First-principles data

Compound & Symmetry & Method & Remark & Mean clamped-ion dielectric constant & Direction-averaged n(0) \\
\hline
ScAlPAs & P3m1, trigonal & EV93 & - & 8.381 & 2.895 \\
SnHfSi2O7 & C2, monoclinic & AM05 & - & 4.040 & 2.010 \\
InAl4PAs4 & R3m, rhombohedral & PBEsol & doubtful & 10.02 & 3.165 \\
Cs2SrCdSb2 & P-4m2, tetragonal & PBEsol & doubtful & 8.631 & 2.938 \\